When InBi (Fm$\bar{3}$m) is calculated with r2SCAN-L, the unit cell volume is 249.9 Å³ and the number of atoms in the cell is 8.

When SrCaHgP$_{2}$ (Cmc2$_{1}$) is calculated with HSE06, the unit cell volume is 497.4 Å³ and the number of atoms in the cell is 20.